1. MgFePdPt (Pmm2): PET-OMat-S (machine-learned potential) bulk modulus B 139 GPa
2. Sr2YCu2CoO7 (Ima2): r2SCAN+U bulk modulus B 128 GPa
3. CsK3Pb4O6 (R3): MACE-MPA-0 (machine-learned potential) bulk modulus B 17 GPa
4. Zr2WSi2 (P4/mbm): DFT-r2SCAN bulk modulus B 181 GPa
5. TlUF6 (R-3): optPBE-vdW bulk modulus B 19 GPa
6. BiScS2 (P2/c): r2SCAN+rVV10 bulk modulus B 68 GPa
7. Hf2Os4SnSi (P4/mmm): DFT-r2SCAN bulk modulus B 255 GPa
8. CaZrSeO6 (P312), lattice fixed to that of CaZrTeO6: BEEF-vdW bulk modulus B 71 GPa
9. BaPd(PO4)2 (R-3): DFT-r2SCAN bulk modulus B 69 GPa
10. DyAgO2 (R-3m): DFT-r2SCAN bulk modulus B 119 GPa
11. SrZnIn3 (I4mm): DFT-r2SCAN bulk modulus B 47 GPa
12. WMo5Al2 (P-4m2): EAM (force field) bulk modulus B 228 GPa
13. Zr2TiRh (P4/mmm): DFT-HSE06 bulk modulus B 135 GPa
14. Ba6Sn2N (P2_1/c): DFT-r2SCAN bulk modulus B 19 GPa
15. Sr2Zn2In (C2/c): DFT-r2SCAN bulk modulus B 36 GPa
16. HfPd5Si (P4/mmm): DFT-r2SCAN bulk modulus B 189 GPa
17. La2AlSi3 (Imm2): DFT-r2SCAN bulk modulus B 80 GPa
18. In4GaAsP4 (R3m): DFT-PBEsol bulk modulus B 66 GPa
19. CaBi2PdO6 (R3): DFT-r2SCAN bulk modulus B 98 GPa
20. Ag2Pt5Cu (I4/mmm): DFT-PBEsol bulk modulus B 225 GPa
21. FeMoS4Cl (P4/nmm): rVV10 bulk modulus B 25 GPa
22. Cs2V5O13 (I4mm): r2SCAN+U bulk modulus B 19 GPa
23. La3GdO (P4/mmm): DFT-r2SCAN bulk modulus B 45 GPa
24. MgZr2Rh3 (Cmmm): DFT-r2SCAN bulk modulus B 161 GPa